* LaP5O14 (space group P1): r²SCAN ⟨V_Bader⟩(La) 18.2 Å³, ⟨V_Bader⟩(P) 2.9 Å³, ⟨V_Bader⟩(O) 17.0 Å³
* Tl2InNpI6 (space group R3): r²SCAN+U ⟨V_Bader⟩(Tl) 35.3 Å³, ⟨V_Bader⟩(In) 33.2 Å³, ⟨V_Bader⟩(Np) 23.9 Å³, ⟨V_Bader⟩(I) 54.2 Å³
* tetragonal Ta₄NbGeB₂ (space group I4/mcm): r²SCAN ⟨V_Bader⟩(Ta) 14.9 Å³, ⟨V_Bader⟩(Nb) 13.6 Å³, ⟨V_Bader⟩(Ge) 18.2 Å³, ⟨V_Bader⟩(B) 11.1 Å³
* tetragonal CuAuGe (space group P4/nmm): r²SCAN ⟨V_Bader⟩(Cu) 11.3 Å³, ⟨V_Bader⟩(Au) 20.8 Å³, ⟨V_Bader⟩(Ge) 15.7 Å³
* tetragonal Y₂RhPt₃Al₄ (space group P-4m2): r²SCAN ⟨V_Bader⟩(Y) 15.4 Å³, ⟨V_Bader⟩(Rh) 24.1 Å³, ⟨V_Bader⟩(Pt) 32.8 Å³, ⟨V_Bader⟩(Al) 6.8 Å³
* monoclinic KSc₅Se₈ (space group C2/m): r²SCAN+rVV10 ⟨V_Bader⟩(K) 24.5 Å³, ⟨V_Bader⟩(Sc) 10.7 Å³, ⟨V_Bader⟩(Se) 34.3 Å³
* triclinic Ba₄Pt₃O₉ (space group P1): r²SCAN ⟨V_Bader⟩(Ba) 23.3 Å³, ⟨V_Bader⟩(Pt) 15.0 Å³, ⟨V_Bader⟩(O) 13.0 Å³
* triclinic Mg₂B₂O₅ (space group P1): r²SCAN ⟨V_Bader⟩(Mg) 5.0 Å³, ⟨V_Bader⟩(B) 1.4 Å³, ⟨V_Bader⟩(O) 15.3 Å³
* hexagonal TaVGaC (space group P6₃mc): r²SCAN ⟨V_Bader⟩(Ta) 13.6 Å³, ⟨V_Bader⟩(V) 9.6 Å³, ⟨V_Bader⟩(Ga) 18.2 Å³, ⟨V_Bader⟩(C) 10.8 Å³
* orthorhombic Ag₃Zn₄In (space group Pmma): r²SCAN ⟨V_Bader⟩(Ag) 18.2 Å³, ⟨V_Bader⟩(Zn) 14.4 Å³, ⟨V_Bader⟩(In) 19.5 Å³
* hexagonal K₆CdTe₄ (space group P6₃mc): r²SCAN+rVV10 ⟨V_Bader⟩(K) 24.0 Å³, ⟨V_Bader⟩(Cd) 23.4 Å³, ⟨V_Bader⟩(Te) 60.9 Å³
* orthorhombic Sr₅Nb₅O₁₆ (space group Pmn2₁): r²SCAN ⟨V_Bader⟩(Sr) 16.8 Å³, ⟨V_Bader⟩(Nb) 11.5 Å³, ⟨V_Bader⟩(O) 14.5 Å³
* monoclinic CsRbTeSe₃ (space group C2/m): r²SCAN+rVV10 ⟨V_Bader⟩(Cs) 39.4 Å³, ⟨V_Bader⟩(Rb) 30.1 Å³, ⟨V_Bader⟩(Te) 34.5 Å³, ⟨V_Bader⟩(Se) 44.6 Å³
* Y3RhPt2InGe2 (space group Amm2): r²SCAN ⟨V_Bader⟩(Y) 14.6 Å³, ⟨V_Bader⟩(Rh) 20.5 Å³, ⟨V_Bader⟩(Pt) 26.9 Å³, ⟨V_Bader⟩(In) 21.4 Å³, ⟨V_Bader⟩(Ge) 20.0 Å³
* rhombohedral V₃Cr₃Sn₂ (space group R32): r²SCAN ⟨V_Bader⟩(V) 13.4 Å³, ⟨V_Bader⟩(Cr) 14.4 Å³, ⟨V_Bader⟩(Sn) 23.6 Å³
* monoclinic RaHf(AsO₄)₂ (space group C2/m): r²SCAN ⟨V_Bader⟩(Ra) 29.9 Å³, ⟨V_Bader⟩(Hf) 9.9 Å³, ⟨V_Bader⟩(As) 7.9 Å³, ⟨V_Bader⟩(O) 17.1 Å³
* rhombohedral MgNiCm₂O₆ (space group R-3): r²SCAN+U ⟨V_Bader⟩(Mg) 4.2 Å³, ⟨V_Bader⟩(Ni) 6.4 Å³, ⟨V_Bader⟩(Cm) 16.1 Å³, ⟨V_Bader⟩(O) 11.3 Å³
* hexagonal MgMn₂C (space group P6₃/mmc): r²SCAN ⟨V_Bader⟩(Mg) 7.3 Å³, ⟨V_Bader⟩(Mn) 17.0 Å³, ⟨V_Bader⟩(C) 10.1 Å³
* Mo2Fe5AlB2 (space group P4/mbm): r²SCAN ⟨V_Bader⟩(Mo) 13.3 Å³, ⟨V_Bader⟩(Fe) 11.7 Å³, ⟨V_Bader⟩(Al) 5.3 Å³, ⟨V_Bader⟩(B) 7.6 Å³
* hexagonal Mg₂Pd₆Te (space group P-62m): r²SCAN ⟨V_Bader⟩(Mg) 5.6 Å³, ⟨V_Bader⟩(Pd) 19.5 Å³, ⟨V_Bader⟩(Te) 18.0 Å³
* Cs2KNaSn4 (space group Cmcm): r²SCAN ⟨V_Bader⟩(Cs) 43.2 Å³, ⟨V_Bader⟩(K) 27.5 Å³, ⟨V_Bader⟩(Na) 11.7 Å³, ⟨V_Bader⟩(Sn) 52.1 Å³
* monoclinic BaZnSn₂Se₆ (space group C2/c): r²SCAN+rVV10 ⟨V_Bader⟩(Ba) 28.5 Å³, ⟨V_Bader⟩(Zn) 15.1 Å³, ⟨V_Bader⟩(Sn) 21.0 Å³, ⟨V_Bader⟩(Se) 35.0 Å³
* tetragonal Ba₅AuZn₄ (space group P4/mmm): r²SCAN ⟨V_Bader⟩(Ba) 30.6 Å³, ⟨V_Bader⟩(Au) 37.9 Å³, ⟨V_Bader⟩(Zn) 36.2 Å³
* monoclinic C₈H₁₂N₁₂ (space group P2₁/c): r²SCAN+rVV10 ⟨V_Bader⟩(C) 8.5 Å³, ⟨V_Bader⟩(H) 6.3 Å³, ⟨V_Bader⟩(N) 13.1 Å³
* Y2Au4GaAl3 (space group P-4m2): r²SCAN ⟨V_Bader⟩(Y) 16.5 Å³, ⟨V_Bader⟩(Au) 30.3 Å³, ⟨V_Bader⟩(Ga) 15.8 Å³, ⟨V_Bader⟩(Al) 8.3 Å³
* monoclinic CsRbCu₂Se₂ (space group P2₁/m): r²SCAN+rVV10 ⟨V_Bader⟩(Cs) 41.5 Å³, ⟨V_Bader⟩(Rb) 30.6 Å³, ⟨V_Bader⟩(Cu) 20.3 Å³, ⟨V_Bader⟩(Se) 42.5 Å³
* monoclinic LaY₃Ni₂ (space group C2/m): r²SCAN ⟨V_Bader⟩(La) 29.6 Å³, ⟨V_Bader⟩(Y) 26.6 Å³, ⟨V_Bader⟩(Ni) 24.0 Å³
* tetragonal La₂Pt₄SnSi₃ (space group P-4m2): r²SCAN ⟨V_Bader⟩(La) 20.5 Å³, ⟨V_Bader⟩(Pt) 23.5 Å³, ⟨V_Bader⟩(Sn) 17.6 Å³, ⟨V_Bader⟩(Si) 13.7 Å³
* C18H18N4NiO6 (space group P-1): r²SCAN+rVV10 ⟨V_Bader⟩(N) 13.1 Å³, ⟨V_Bader⟩(H) 4.9 Å³, ⟨V_Bader⟩(Ni) 8.8 Å³, ⟨V_Bader⟩(C) 10.1 Å³, ⟨V_Bader⟩(O) 15.5 Å³
* triclinic C₁₈H₂₀Cl₆N₂Si₂ (space group P-1): r²SCAN+rVV10 ⟨V_Bader⟩(N) 12.2 Å³, ⟨V_Bader⟩(H) 7.1 Å³, ⟨V_Bader⟩(Si) 4.0 Å³, ⟨V_Bader⟩(C) 10.4 Å³, ⟨V_Bader⟩(Cl) 32.7 Å³
* CuPt-type PdAg: r²SCAN ⟨V_Bader⟩(Pd) 16.3 Å³, ⟨V_Bader⟩(Ag) 15.6 Å³
* C15 SrPt₂: r²SCAN ⟨V_Bader⟩(Sr) 16.6 Å³, ⟨V_Bader⟩(Pt) 21.6 Å³